La3GaO6 (space group Cmc21) / r2SCAN meta-GGA / largest squared coupling factor of the longitudinal thickness mode: 0.0 % / d33,max: 1.8 pC/N / maximum longitudinal piezoelectric stress coefficient: 0.09 C/m² / maximum e31,f: 0.35 C/m² / maximum piezoelectric voltage constant g33: 11.5 mV m/N / (e31,f²/ε)_max: 0.8 GPa